Calculated properties

At the Stillinger-Weber (force field) level, Cd5S3Se2 (space group R3m) shows a volume of the unit cell (hexagonal axes) of 778.4 Å³ and a number of atoms in the cell of 30.